crystal & space group & case & method & remark & result \\
\hline
VCu2Au3 & P4/mmm & - & r2SCAN & - & DOS at E$_F$ 0.36 per eV per atom \\
La-Ag-Zn-Ga compound La$_2$AgZn$_4$Ga$_3$ & #115 & - & r2SCAN & - & occupation n_3d per Zn atom 9.9; centre of gravity of the occupied Zn 3d states with respect to the Fermi energy -7.40 eV; occupation n_4s per Ga atom 1.4; centre of gravity of the occupied Ga 4s states with respect to the Fermi energy -6.40 eV; occupation n_4p per Ga atom 2.9; centre of gravity of the occupied Ga 4p states with respect to the Fermi energy -2.34 eV \\
PrErH$_2$Cl$_4$ & #187 & electron self-trapping & r2SCAN+rVV10 & - & E$_{ST}$ 0.17 eV; level position below the CBM 0.93 eV; lattice distortion energy 0.76 eV \\
Co-Ni compound CoNi$_7$ & #225 & - & r2SCAN & - & spectral reflectance R(λ) at 450 nm 65 %; spectral reflectance R(λ) at 550 nm 66 %; spectral reflectance R(λ) at 633 nm 69 %; spectral reflectance R(λ) at 650 nm 69 % \\
Be4Te3S & Pm & - & rVV10 & - & hole conductivity effective mass (directional harmonic mean) 0.340 m₀; polycrystalline shear modulus in the Voigt-Reuss-Hill approximation 17.66 GPa; Hill-averaged Young's modulus 44.41 GPa; highest Gamma-point phonon wavenumber of the calculated cell 539.6 cm-1; energy of mixing ΔE$_{mix}$ (reference states: BeTe and BeS, both in space group R$\bar{3}$m) 46.83 meV atom⁻¹; Poisson's ratio (Hill) 0.257 \\
Sc4OsCl4 & C2/c & - & r2SCAN + spin-orbit coupling & The undoped crystal's own electrons and holes change the coefficient by 10 μV/K or more up to 10¹⁸ per cm³ at 600 K and up to 10²⁰ at 900 K, and the second set's often at heavier doping and lower temperature too. Those values hang on the gap, and on giving electrons and holes the same relaxation time. r2SCAN usually makes a gap too narrow. HSE06 gives these bands a gap of 1.30 eV & 600 K conductivity-to-relaxation-time ratio (undoped) 0.0084 ×10¹⁸ per Ω m s; 900 K conductivity-to-relaxation-time ratio (undoped) 0.13 ×10¹⁸ per Ω m s \\
HfGa2Al3 & P-4m2 & - & r2SCAN & - & worst-axis ρ$_{0λ}$ 25.1 ×10⁻¹⁶ Ω m² \\
strontium iridium silicide Sr$_3$Ir$_4$Si$_4$ & #71 & - & r2SCAN & - & Sr 4d PDOS at E$_F$ (states/eV/Sr atom) 0.22; Ir 5d PDOS at E$_F$ (states/eV/Ir atom) 0.31; Si 3p PDOS at E$_F$ (states/eV/Si atom) 0.30 \\
Ba$_2$La$_2$CoTe$_2$O$_{12}$ & #148 & - & r2SCAN+U & - & mean local plus induced spin moment per Co atom 3 μ_B \\
Ni$_2$HfGeO$_6$ & #146 & - & r2SCAN+U & - & mean on-site interatomic force constant (IFC) for Ni 205 N/m; mean on-site interatomic force constant (IFC) for Hf 363 N/m; mean on-site interatomic force constant (IFC) for Ge 386 N/m; mean on-site interatomic force constant (IFC) for O 230 N/m \\
calcium palladium gallium silicide Ca$_2$Pd$_3$Ga$_4$Si & #115 & - & r2SCAN & - & occupation n_3p per Si atom 2.9; centre of gravity of the occupied Si 3p states with respect to the Fermi energy -3.75 eV \\
thallium iron sulfide TlFe$_2$S$_2$ & #63 & (1 5 0) face, S-terminated, with TlFe$_2$ beneath, from the bulk band edges & r2SCAN & - & E$_{vac}$ − E$_{CBM}$ 3.8 eV \\